DFT results

monoclinic RbAu<sub>2</sub>Tl<sub>2</sub> (C2/m) by r2SCAN -> 4p-projected electron count per Rb site in the occupied bands 6.0, centre of gravity of the occupied Rb 4p states with respect to the Fermi energy -12.31 eV, 5d-projected electron count per Au site in the occupied bands 9.7, centre of gravity of the occupied Au 5d states with respect to the Fermi energy -4.31 eV, 6s-projected electron count per Tl site in the occupied bands 1.7, centre of gravity of the occupied Tl 6s states with respect to the Fermi energy -6.22 eV
monoclinic NiTiSiO<sub>5</sub> (Cc) by r²SCAN+U -> volume 10.8 Å3/atom
LiUO3 (R3c) by r²SCAN+U -> total magnetic moment per atom 0.00 μ_B/atom
Nb<sub>4</sub>AlC<sub>3</sub>(0001) (P6<sub>3</sub>/mmc)/MoS<sub>2</sub>(0001) (P6<sub>3</sub>/mmc) interface by r²SCAN+rVV10 with HSE06 band edges (remark: this method failed a lab check: a barrier's change between two metals on one substrate) -> Φ<sub>Bn</sub> 0.576 eV, Φ<sub>Bp</sub> 0.870 eV
Zn3BeTe4 (I-42m) by r²SCAN+rVV10 and r²SCAN -> dimensionless Fröhlich hole–phonon coupling constant 0.453, E<sub>b</sub> (hole polaron) 13 meV, mean LO phonon frequency ω<sub>LO</sub> 28 meV
hexagonal scandium phosphide (ScP) (P6<sub>3</sub>/mmc) by r2SCAN -> spectral reflectance R(λ) at 450 nm 40 %, spectral reflectance R(λ) at 550 nm 40 %, spectral reflectance R(λ) at 633 nm 42 %, spectral reflectance R(λ) at 650 nm 42 %
BaRh2GaAs (I4mm), (100) surface, 8.4 Å film by LDA (remark: doubtful: it includes the strain energy of another functional's geometry) -> surface energy γ 1.32 J/m^2
K2NaPuBr6 (P2_1/c, monoclinic) by r²SCAN+rVV10 shifted to the HSE06 gap -> direct-transition absorption onset at α = 1 × 10⁴ cm⁻¹ 5.44 eV, computed optical absorption onset relative to E<sub>g</sub> 1.94 eV, direct-transition absorption onset at α = 10 × 10⁴ cm⁻¹ 5.54 eV, α<sub>dir</sub>(589 nm) 0.00 per μm, ideal solar cell efficiency η (thickness L = 0.5 μm, direct absorption) 0.1 %
orthorhombic CaAg<sub>2</sub>Sn (Pmmn) by r2SCAN -> principal EFG component V<sub>zz</sub> at the Sn site -7.96 ×10²¹ V/m², Sn quadrupolar asymmetry parameter η<sub>Q</sub> 0.23
tetragonal NaLiO (P4/nmm) by r2SCAN -> principal EFG component V<sub>zz</sub> at the Na site -0.101 ×10²¹ V/m², Na quadrupolar asymmetry parameter η<sub>Q</sub> 0.00, magnitude of e²qQ/h at the Na site 0.255 MHz, max. NQR freq. (Na) 0.127 MHz, principal EFG component V<sub>zz</sub> at the Li site 0.055 ×10²¹ V/m², Li quadrupolar asymmetry parameter η<sub>Q</sub> 0.00
monoclinic Ba<sub>2</sub>Ag<sub>2</sub>S<sub>2</sub>Se (C2/m) by N12 -> average electron effective mass 0.27 mₑ
AlGaN<sub>2</sub>(000-1) covered by Ni<sub>2</sub>In<sub>3</sub> by r2SCAN -> areal energy density of the interface 2.13 J/m^2
Hf2Ir2BiSb (Pm) by r2SCAN -> 6p-projected electron count per Bi site in the occupied bands 3.5, barycentre of the filled part of the Bi 6p band referenced to the valence band edge E<sub>v</sub> -3.68 eV, 5s-projected electron count per Sb site in the occupied bands 1.5, barycentre of the filled part of the Sb 5s band referenced to the valence band edge E<sub>v</sub> -10.31 eV, 5p-projected electron count per Sb site in the occupied bands 3.5, barycentre of the filled part of the Sb 5p band referenced to the valence band edge E<sub>v</sub> -3.87 eV
orthorhombic Ba<sub>2</sub>CuIrGe<sub>6</sub> (Amm2) by MACE-MPA-0 (machine-learned potential) -> lowest zone-center optical phonon frequency (negative if imaginary) 68.50 cm-1
orthorhombic Tl<sub>5</sub>SrTiNbSe<sub>8</sub> (P2<sub>1</sub>2<sub>1</sub>2), (001) facet by r²SCAN+rVV10 -> VBM depth below vacuum 6.04 eV
Np2AsH2Se (P-3m1) by r2SCAN -> centre of gravity of the occupied As 4p states with respect to the Fermi energy -1.93 eV, 1s-projected electron count per H site in the occupied bands 1.0, centre of gravity of the occupied H 1s states with respect to the Fermi energy -3.64 eV, 4p-projected electron count per Se site in the occupied bands 4.3, centre of gravity of the occupied Se 4p states with respect to the Fermi energy -3.09 eV